r2SCANh predicts that BaSbO3 (Fm-3m) has a unit-cell volume (Z = 8) of 606.0 Å³.
AM05 gives aurous sulfide (Pn-3m) a unit-cell volume of 144.5 Å³ and a number of atoms in the cell of 6.
r2SCAN meta-GGA predicts that hafnium oxysulfide (P213) has a unit-cell volume of 183.3 Å³, a number of formula units Z of 4 and a volume per atom of 15.28 Å³.
HSE06+D3 gives Al2BiSb (I-42d) a unit-cell volume of 468.2 Å³ and a number of atoms in the cell of 16.
GGA-PBEsol predicts that NdLu3Ti4O14 (R32) has a unit-cell volume (hexagonal axes, 66 atoms) of 770.9 Å³.
HSE06 hybrid DFT predicts that Pb2SSe (I41/amd) has a unit-cell volume (16 atoms) of 448.0 Å³ and a volume per atom of 28.00 Å³.
r2SCAN+SOC gives RuPdGa2 (P4/mmm) a unit-cell volume of 55.70 Å³ and a number of formula units Z of 1.
PET-OMAD-S (machine-learned potential) gives WMoSe6 (Cmmm) a unit-cell volume (48 atoms) of 1507 Å³ and a volume per atom of 31.39 Å³.
r2SCAN meta-GGA gives Ge4Si5O18 (C2/c) a unit-cell volume of 1402 Å³, a number of formula units Z of 4 and a volume per atom of 12.98 Å³.
GGA-PBEsol gives HgCd3TeSe3 (R3m) a unit-cell volume (hexagonal axes) of 716.4 Å³ and a number of formula units Z of 3.
SevenNet-l3i5 (machine-learned potential) predicts that V2CO (R-3m) has a unit-cell volume (hexagonal axes, 12 atoms) of 120.2 Å³.
r2SCAN meta-GGA gives InMo6S8 (R-3) a unit-cell volume (hexagonal axes, 45 atoms) of 835.2 Å³ and a volume per atom of 18.56 Å³.
r2SCAN meta-GGA gives Rb2Al3 (I4/mmm) a unit-cell volume (20 atoms) of 647.0 Å³ and a volume per atom of 32.35 Å³.
r2SCAN+rVV10 predicts that iron thioindate (I-42m) has a unit-cell volume (14 atoms) of 337.1 Å³ and a volume per atom of 24.08 Å³.
DFT-LDA predicts that thallium indium disulfide-II has a unit-cell volume (hexagonal axes, Z = 3) of 276.5 Å³.
MACE-MPA-0 (machine-learned potential) gives alpha-cristobalite silicon dioxide a unit-cell volume (Z = 4) of 186.1 Å³ and a volume per atom of 15.51 Å³.